Compound	Symmetry	Theory	Reflectance (450 nm) [%]	Reflectance (550 nm) [%]	Reflectance (633 nm) [%]	Reflectance (650 nm) [%]
Sc2Ru	I4/mmm	DFT (r2SCAN)	41	42	47	49
MgNi2Cu	I4/mmm	DFT (r2SCAN)	52	55	59	60